* Co5Al4 (I4/mmm, No. 139), (001) plane strained biaxially by -3%: PBEsol+DMFT Sommerfeld constant 42.246 mJ/(mol K²)
* PtNiCuAl (Pmmm, No. 47): PBEsol+DMFT Sommerfeld constant 2.872 mJ/(mol K²)
* Ta2WMoN4 (P3m1, No. 156), at 8 gigapascals: PBEsol+DMFT Sommerfeld constant 5.800 mJ/(mol K²)
* iron disilicide (FeSi2), (110)-oriented film, thickness ≈ 8 Å, Co substituted for the outermost Fe: PBEsol+DMFT Sommerfeld constant 6.765 mJ/(mol K²)
* NbWMoSe6 (P3m1, No. 156): PBEsol+DMFT Sommerfeld constant 7.875 mJ/(mol K²)
* VRuCo2 (P4/mmm, No. 123): PBEsol+DMFT Sommerfeld constant 14.548 mJ/(mol K²)
* MnFeGe2 (P4/mmm, No. 123), P4/mmm chemical order, 33% hetero-pairs: PBEsol+DMFT Sommerfeld constant 15.116 mJ/(mol K²)
* Sc5Co4Ga (P4/mmm): PBEsol+DMFT Sommerfeld constant 24.17 mJ/(mol K²)
* TiTaCr4 (F-43m, No. 216): PBEsol+DMFT Sommerfeld constant 10.296 mJ/(mol K²)
* Nb2VSe4Te2 (P3m1, No. 156): PBEsol+DMFT Sommerfeld constant 37.368 mJ/(mol K²)
* TiAgGa (P63/mmc, No. 194), (0001) plane strained biaxially by +1.5%: PBEsol+DMFT Sommerfeld constant 9.933 mJ/(mol K²)
* WMo2Co2 (I4mm, No. 107): PBEsol+DMFT Sommerfeld constant 20.855 mJ/(mol K²)
* rock-salt niobium(IV) carbide (NbC), (110) plane strained biaxially by +0.8%: PBEsol+DMFT Sommerfeld constant 1.858 mJ/(mol K²) [lab value: unstrained NbC (Fm-3m): Sommerfeld coefficient 2.84 mJ/(mol K²) (nearly stoichiometric composition)]
* TiTaMo4 (Cmmm, No. 65): PBEsol+DMFT Sommerfeld constant 8.424 mJ/(mol K²)
* Cu3Nb2S8 (P-3m1, No. 164): PBEsol+DMFT Sommerfeld constant 26.39 mJ/(mol K²)
* RbNiSe2 (I-4m2, No. 119): PBEsol+DMFT Sommerfeld constant 8.196 mJ/(mol K²)